## intermetallic TiV4Mn (C2/m)
r²SCAN results
unit cell volume: 166.7 Å³
number of atoms in the cell: 12

## intermetallic Mn2PtCu (I-4m2)
r²SCAN results
unit cell volume: 110.3 Å³
number of formula units Z: 2

## tantalum niobium nitride (TaNb2N3) (P63/mmc)
PBEsol results
unit cell volume: 125.2 Å³
number of atoms in the cell: 12

## intermetallic Cs5AuSn4 (P-4m2)
r²SCAN results
unit cell volume: 541.1 Å³
number of atoms in the cell: 10